First-principles data

Q: What does r²SCAN+rVV10 give for cubic cadmium(II) fluoride?
A: The Hill-averaged Poisson ratio is 0.362, the polycrystalline P-wave velocity is 5.096 km s⁻¹, the transverse wave speed c_T in a polycrystalline solid is 2.368 km s⁻¹ and the Debye characteristic temperature from elastic data is 337.7 K.
As measured, CdF2 (Fm-3m) has a Poisson's ratio of 0.358 (fluorite, 295 K, Hill average of single-crystal constants, ultrasonic pulse), a longitudinal speed of sound of 4.829 km/s (fluorite, 295 K, Hill average of single-crystal constants, ultrasonic pulse), a transverse speed of sound of 2.26 km/s (fluorite, 295 K, Hill average of single-crystal constants, ultrasonic pulse) and a Debye temperature of 337 K (fluorite, from elastic constants).

Q: What does r2SCAN meta-GGA give for rock-salt strontium sulphide?
A: The Hill-averaged Poisson ratio is 0.226, the polycrystalline P-wave velocity is 5.256 km s⁻¹, the transverse wave speed c_T in a polycrystalline solid is 3.127 km s⁻¹ and the Debye characteristic temperature from elastic data is 340.9 K.